tungsten ditelluride in P63/mmc, No. 194 by an independent-particle absorption spectrum (r2SCAN, shifted to HSE06's gap) → theoretical absorption onset offset E_onset − E_g 0.52 eV, birefringence (λ = 589 nm) 0.691, real refractive index (589 nm) 4.72